Calculated properties

PET-OMat-S (machine-learned potential) run on cubic Zn₃CuO [Pm3̄m, #221] finished: longitudinal wave velocity of the polycrystalline aggregate = 3.996 km/s, polycrystalline transverse sound velocity = 1.251 km/s, Debye temperature from elastic constants = 175.4 K